Q: What does PET-OMat-S (machine-learned potential) give for Pt2La3Ca (#26)?
A: The conventional cell volume is 345.3 Å³ and the number of atoms in the cell is 12.